r2SCAN+D3(BJ) predicts that Hf2ZrSe5Te in Cm has a unit cell volume of 476.3 Å³, a number of atoms in the cell of 18 and a volume per atom of 26.46 Å³.
PBEsol gives Sc$_{3}$BiYLaO$_{9}$ in Cm a unit cell volume (Z = 2) of 391.3 Å³.